{"compound": "zinc cobalt fluoride ZnCoF6", "space_group": "P-31c, trigonal", "method": "r²SCAN+U", "field gradient Vzz (Zn) [×10²¹ V/m²]": -1.58, "field gradient's asymmetry (Zn)": 0.00, "quadrupole coupling size (Zn) [MHz]": 4.66, "highest NQR line (Zn) [MHz]": 1.40, "field gradient Vzz (Co) [×10²¹ V/m²]": 14.1, "field gradient's asymmetry (Co)": 0.00}
{"compound": "KCON5", "space_group": "P21/c", "method": "r²SCAN", "r2SCAN gap without the coupling [eV]": 1.72}
{"compound": "amorphous As36Ga19Se45", "method": "r²SCAN+rVV10", "remark": "a learned potential made the glass", "density [g/cm³]": 4.673, "Young's modulus [GPa]": 26.199, "mean coordination": 2.930, "mean bond length [Å]": 2.449, "formation energy [eV/atom]": -0.253}
{"compound": "rubidium protactinium oxide Rb2PaO4", "space_group": "I4/mmm, tetragonal", "method": "r²SCAN", "net moment [μB/atom]": 0.14}
{"compound": "zinc indium telluride Zn3In2Te6", "space_group": "R3, rhombohedral", "system": "300 K", "method": "r²SCAN+rVV10", "lattice thermal conductivity [W/(m K)]": 3.3, "isotopically pure lattice thermal conductivity [W/(m K)]": 3.4, "lattice thermal conductivity in 100 nm grains [W/(m K)]": 1.7, "lattice thermal diffusivity [mm²/s]": 2.6, "isochoric heat capacity [MJ/(m³ K)]": 1.27, "heat capacity weighted anharmonic linewidth percent of frequency": 1.5}
{"compound": "intermetallic V6FeRu", "space_group": "Pm-3, cubic", "method": "r²SCAN", "largest spin moment within a sphere [μB]": 2.01}
{"compound": "cesium thiocyanate", "space_group": "Pnma, orthorhombic", "method": "r²SCAN+rVV10", "mean phonon frequency (Cs) [cm-1]": 57, "mean phonon frequency (C) [cm-1]": 750, "mean phonon frequency (N) [cm-1]": 518, "mean phonon frequency (S) [cm-1]": 205}
{"compound": "intermetallic Mg2Zn3Ga2", "space_group": "C2/m, monoclinic", "method": "r²SCAN", "interband ε2 (3 eV)": 15, "interband ε2 (5 eV)": 2.7}
{"compound": "lithium gadolinium copper fluoride LiGdCu2F8", "space_group": "I422, tetragonal", "method": "r²SCAN+U", "mean Bader charge (Li) [e]": 0.94, "mean Bader charge (Gd) [e]": 2.36, "mean Bader charge (Cu) [e]": 1.42, "mean Bader charge (F) [e]": -0.77}
{"compound": "lithium barium aluminum sulfide LiBa2AlS4", "space_group": "P21/m, monoclinic", "system": "free carriers (electrons)", "method": "HSE06 with spin–orbit coupling", "highest power factor over relaxation time (300 K) [×10¹⁰ W/(m K² s)]": 3.2, "highest power factor over relaxation time (600 K) [×10¹⁰ W/(m K² s)]": 9.0, "highest power factor over relaxation time (900 K) [×10¹⁰ W/(m K² s)]": 16}
{"compound": "amorphous 51TiO2–49ZrO2 (mol%)", "method": "r²SCAN+rVV10", "remark": "a learned potential made the glass", "density [g/cm³]": 4.796, "Young's modulus [GPa]": 133.706, "mean coordination of the cations": 6.245, "mean bond length [Å]": 2.053, "formation energy [eV/atom]": -3.476}
{"compound": "film of cubic Si(111) on rhombohedral GeSb2Te4(0001)", "method": "r²SCAN+rVV10 with HSE06 band edges", "conduction offset (film less substrate) [eV]": 0.809}